Task: estimate the PBEsol result for Fe7Pt (I4/mmm) (remark: another spin order may be lower).
Answer: net moment per formula unit 18.39 μB